r2SCAN predicts that sodium gallate (R-3m) has an average electron effective mass of 0.33 m_0.

rev-vdW-DF2 gives a sheet of SrBi2O4 (R-3m) (2 layers) an average electron effective mass of 2.35 m_0.

r2SCAN gives Cs2CdF4 (I4/mmm) an average electron effective mass of 0.50 m_0.

r²SCAN+rVV10 predicts that RbLiCl2 (Cmcm) has an average electron effective mass of 0.46 m_0.

PBEsol+D3(BJ) gives NaHgInBr6 (P312) an average electron effective mass of 0.30 m_0.

r2SCAN gives InAl2P2N (Imm2) an average electron effective mass of 0.19 m_0.

r²SCAN+U+rVV10 gives Rb2MnGeCl6 (Fm-3m) an average electron effective mass of 0.50 m_0.

rev-vdW-DF2 gives SrAg2SiS3Se (P1) an average electron effective mass of 0.24 m_0.

r²SCAN+rVV10 predicts that CsCeTeS (P-6m2) has an average electron effective mass of 5.10 m_0.

r²SCAN+rVV10 predicts that beryllium telluride (R-3m) has an average electron effective mass of 0.38 m_0.

HSE06 predicts that CuGa2PS2 (I-4m2) (+4.5% uniaxial strain along [001], other dimensions held) has an average electron effective mass of 0.18 m_0.

r2SCAN gives CuRhF6 (P-31c) (remark: doubtful: the gap is so narrow that the bands may be inverted) an average electron effective mass of 1.53 m_0.

r2SCAN predicts that BaFeN3 (Cmcm) has an average electron effective mass of 1.20 m_0.

r²SCAN+rVV10 gives NaMgSbS3 (P21/m) an average electron effective mass of 0.44 m_0.

r²SCAN+rVV10 predicts that C14H15NO3S (P21) has an average electron effective mass of 5.60 m_0.

WC gives Cs2Na2LiBr5 (C2/m) an average electron effective mass of 0.35 m_0.

r²SCAN+rVV10 gives SrPtH2Cl8 (P-1) an average electron effective mass of 2.20 m_0.

r²SCAN+rVV10 gives Rb3NaU3Se8 (C2/m) an average electron effective mass of 3.40 m_0.

r2SCAN predicts that Ag2CdSnS4 (Ama2) has an average electron effective mass of 0.11 m_0.

r2SCAN predicts that Ac2UNpO8 (P-1) has an average electron effective mass of 30.00 m_0.

r²SCAN+rVV10 predicts that Cs2PdRh2S4 (Fmmm) has an average electron effective mass of 2.10 m_0.

r2SCAN gives InGaAl4N6 (Cm) an average electron effective mass of 0.27 m_0.

PBEsol predicts that Sr2ScAgO4 (P4/mmm) has an average electron effective mass of 1.07 m_0.

r²SCAN+U predicts that MgMn3O7 (R-3) has an average electron effective mass of 1.80 m_0.

HSE06 gives ScIn3O6 (Pmn21) an average electron effective mass of 0.25 m_0.

r²SCAN+U predicts that Li4CoCr3O8 (P2/m) has an average electron effective mass of 4.10 m_0.

r²SCAN+rVV10 predicts that SrLaAgTeS2 (Cmcm) has an average electron effective mass of 0.97 m_0.

LDA gives KNaSe6At2 (R3) (remark: doubtful) an average electron effective mass of 0.53 m_0.

r2SCAN gives NaZnO (C2/m) an average electron effective mass of 0.57 m_0.

r²SCAN+D3(BJ)-ATM predicts that K5LiO2Po (P4/mmm) has an average electron effective mass of 0.39 m_0.

mTASK gives CdTiTeO6 (P312) an average electron effective mass of 0.64 m_0.

PBEsol gives C4Si (R3m) an average electron effective mass of 0.42 m_0.